DFT results

At the r²SCAN+SOC level, Ba3Bi2O6 (space group I4/mmm) (remark: The undoped crystal's own electrons and holes change the coefficient by 10 μV/K or more up to 10¹⁸ per cm³ at 600 K and up to 10¹⁹ at 900 K, and the second set's often at heavier doping and lower temperature too. Those values hang on the gap, and on giving electrons and holes the same relaxation time. r2SCAN usually makes a gap too narrow. HSE06 gives these bands a gap of 1.00 eV) shows a undoped Seebeck coefficient (600 K) of 231 μV/K and a undoped Seebeck coefficient (900 K) of 167 μV/K. At the r²SCAN+U level, VHfLi₄O₆ (space group C2) shows a volume of 9.3 Å³/atom. At the r²SCAN+rVV10 level, MgBiFrTe₃ (space group P2₁/m) shows a field gradient Vzz (Mg) of -0.48 ×10²¹ V/m², a field gradient's asymmetry (Mg) of 0.96, a quadrupole coupling size (Mg) of 2.29 MHz and a highest NQR line (Mg) of 0.609 MHz. At the r²SCAN+rVV10 level, TaTe₃ (space group P2₁/m) shows a plasma frequency of 3.32 eV, a rms Fermi velocity of 6.80 ×10⁵ m/s, a resistivity times mean free path of 32.5 ×10⁻¹⁶ Ω m², a lowest plasma frequency of 0.70 eV, a highest plasma frequency of 5.26 eV and a resistivity times mean free path along best axis of 14.2 ×10⁻¹⁶ Ω m². According to r2SCAN meta-GGA, LiYP4O12 (space group C2/c) has an energy above hull of 0.0 meV/atom, a cohesive energy of 5.63 eV/atom and a density of 3.09 g/cm³. Experimentally, it has a density of 3.106 g/cm³ (single crystal, 298 K, single-crystal X-ray diffraction). At the r2SCAN meta-GGA level, PtYSi₂ (space group Immm) shows a mean Bader charge (Y) of 1.73 e, a mean Bader charge (Pt) of -2.01 e and a mean Bader charge (Si) of 0.14 e. At the r2SCAN meta-GGA level, Cd₃NaRbO₄ (space group Cm) shows a density of 5.52 g/cm³, an energy above competing phases of 7 meV/atom and a cohesive energy of 3.10 eV/atom. At the r²SCAN+D3(BJ) level, BaScGeF (space group P4/nmm) shows a lowest optical phonon at the zone centre (negative if imaginary) of 55.62 cm⁻¹. At the r²SCAN+U level, TiSr₂F₇ (space group P2₁/c) shows a site moments (Ti) of 0.73 μB. According to r2SCAN meta-GGA, In₂CuHf₆ (space group P-62m) has a nearest neighbours (Hf–Cu) of 2.64 Å and a nearest neighbours (Hf–In) of 3.00 Å. According to r2SCAN meta-GGA, Cu₄Sr₂Sb₃As (space group P-4m2) has a unscreened plasma energy of free electrons of 4.38 eV, a least unscreened plasma energy over polarisations of 2.30 eV, a lowest plasmon of 13.81 eV, a sunlight absorbed by an opaque piece of 49 %, a daylight through a 10 nm film of 41 % and a width of hyperbolic range of 0.35 eV. According to HSE06 hybrid DFT, NiPt₂Co (space group P4/mmm) has a computed band gap of 0.00 eV. At the r²SCAN+rVV10 level, a-Te₀.₄₇Ge₀.₂₁As₀.₁₈Se₀.₁₄ (remark: a learned potential made the glass) shows a density of 5.115 g/cm³, a Young's modulus of 20.869 GPa, a mean coordination of 2.620, a mean bond length of 2.583 Å and a formation energy of 0.021 eV/atom. According to r²SCAN+rVV10 shifted to the HSE06 gap, N₂H₈MoS₄ (space group Pnma) has a refractive index at long wavelengths of 2.34, an electronic permittivity of 5.49, a refractive index at 589 nm of 2.66, a birefringence at long wavelengths of 0.067, a birefringence at 589 nm of 0.129 and an onset of direct absorption at 1 per μm of 2.48 eV. At the r2SCAN meta-GGA level, Pt₅Ti₄Sc (space group P4/mmm) shows a mean Bader charge (Sc) of 1.53 e, a mean Bader charge (Ti) of 1.43 e and a mean Bader charge (Pt) of -1.45 e. According to HSE06 hybrid DFT, In₂MgCaCl₆ (space group R-3) has a computed least direct gap of 4.41 eV and a computed band gap with spin-orbit coupling of 4.38 eV.